Calculated properties

According to r2SCAN, In6Ca2BaO12 (space group #174) has a volume of the unit cell (Z = 1) of 276.2 Å³ and a volume per atom of 13.15 Å³. At the PET-OMat-S (machine-learned potential) level, full-Heusler FeCo2Si shows a cell volume V of 177.3 Å³ and a number of formula units Z of 4. At the PET-OMAD-S (machine-learned potential) level, L12 tantalum trialuminide shows a unit cell volume of 62.54 Å³ and a number of atoms in the cell of 4. At the r2SCAN level, Al2Be4O7 (space group #20) shows a volume of the conventional unit cell (52 atoms) of 409.8 Å³. At the r²SCANh level, PdCo4Y8Si4I7 (space group #160) shows a conventional cell volume (hexagonal axes) of 2022 Å³ and a number of formula units Z of 3. At the RPBE level, PbLi2NSb (space group #123) shows a cell volume (Z = 1) of 96.82 Å³. At the GAM level, ZnKAs (space group #194) shows a volume of the conventional unit cell of 172.5 Å³ and a number of formula units Z of 2. At the r2SCAN level, InCu4Li (space group #216) shows a volume of the conventional unit cell of 332.9 Å³ and a number of atoms in the cell of 24.